compound, space group, system, theory, remark, result
monoclinic Pt2SeS3, "C2/m, #12", n-type carriers, HSE06 + spin-orbit coupling, -, thermoelectric power at 900 K and a carrier density of 1e+18 cm⁻³ -719 μV K⁻¹; thermoelectric power at 900 K and a carrier density of 1e+19 cm⁻³ -523 μV K⁻¹; thermoelectric power at 900 K and a carrier density of 1e+20 cm⁻³ -327 μV K⁻¹; thermoelectric power at 900 K and a carrier density of 1e+21 cm⁻³ -144 μV K⁻¹
tetragonal Cu2MgGeTe4, "I-42m, #121", "H in an interstitial position (H(i)), growth conditions giving the lowest defect formation energy", r2SCAN+rVV10 with HSE06 band edges, -, defect formation energy at the valence band maximum (q = +1) 1.34 eV; defect formation energy at the valence band maximum (q = -1) 2.35 eV
tetragonal Sc4Ir3Pt, "P4/mmm, #123", -, r2SCAN meta-GGA, "metallic, and in good metals electrons carry most of the heat", Pugh ratio (K/G) 2.46; longitudinal elastic wave velocity (vl) 4.76 km/s; shear wave velocity 2.44 km/s; mean acoustic wave velocity 2.74 km/s; θD 318 K; minimum lattice contribution to the thermal conductivity 0.82 W/mK
orthorhombic NaO2, "Pbca, #61", -, r2SCAN meta-GGA, -, shortest O–O bond length 1.34 Å; dNN(Na–O) 2.37 Å
trigonal RbInGa2Cl8, "P-3, #147", -, r2SCAN+rVV10, -, electron effective mass in the ab plane 0.60 m0; effective mass of electrons along the crystallographic c axis 0.54 m0
monoclinic Ca2Pt2Ga3Sn (100) surface, "Cm, #8", "outermost layer Ca, subsurface Sn", r2SCAN meta-GGA, -, work function Φ 2.9 eV
orthorhombic As2Se3, "Pnma, #62", As interstitial (As(i)), HSE06 hybrid DFT, "The perfect crystal gains by a distortion that a defect or a carrier set off in another calculation, so it is probably unstable at 0 K, and these numbers are for the undistorted form", transition level (3+/+) above Ev 1.01 eV; transition level (3+/+) below Ec 0.27 eV
Ti2Pd3Ag, P4mm, -, r2SCAN meta-GGA, -, DOS at the Fermi level 0.36 per eV per atom
PbPaNS2, P4/nmm, -, r2SCAN+rVV10 shifted to the HSE06 gap, -, n(0) 3.44; ion-clamped dielectric constant 11.8; n at 589 nm 4.17; optical anisotropy Δn in the long-wavelength limit 0.200; optical birefringence at 589 nm 0.231; optical absorption edge at 1 μm⁻¹ (direct transitions only) 1.57 eV
triclinic C14H11DyN2O11, "P-1, #2", -, r2SCAN+rVV10, -, stiffness coefficient c11 118 GPa; stiffness coefficient c12 17.1 GPa; stiffness coefficient c13 25.2 GPa; stiffness coefficient c22 46.8 GPa; stiffness coefficient c23 16.0 GPa; stiffness coefficient c33 36.4 GPa
cubic Fr2YInBr6, "Fm-3m, #225", -, r2SCAN+rVV10, -, electron DOS mass mde 1.9 m0; conduction-band effective DOS at 300 K 6.8e+19 cm^-3; energy separation to the next conduction band 0.18 eV; valence-band hole effective mass 0.59 m0; valence band DOS mass 1.4 m0; valence-band effective DOS at 300 K 4e+19 cm^-3
tetragonal SrScAs, "P4/nmm, #129", -, r2SCAN+rVV10, -, Js 0.12 T; spin polarization at the Fermi level -6 %
CaF2(110) [Fm-3m] with a Cu2SiSe3(010) [Cc] overlayer, -, -, r2SCAN+rVV10, -, W_sep 0.774 J/m^2; shortest distance across the interface 1.69 Å; interface dipole Δ 2.58 eV
monoclinic Ge2P2Se6, "Pc, #7", -, r2SCAN+rVV10, -, valence band DOS mass 2.3 m0; valence-band effective DOS at 300 K 8.6e+19 cm^-3; E(VB) − E(VB−1) 0.00 eV
rhombohedral HfPtGa6, "R-3m, #166", -, r2SCAN meta-GGA, -, average Bader volume per Hf atom 15.8 Å3; average Bader volume per Pt atom 24.2 Å3; average Bader volume per Ga atom 17.7 Å3
trigonal RbCaPuCl6, "P-31c, #163", -, r2SCAN+U, -, Rb 4p orbital occupancy per atom 6.0; occupied Rb 4p band centre relative to the VBM -9.93 eV; Pu 6d orbital occupancy per atom 1.8; Pu 5f orbital occupancy per atom 5.2; occupied Pu 5f band centre relative to the VBM -0.55 eV; Cl 3p orbital occupancy per atom 5.6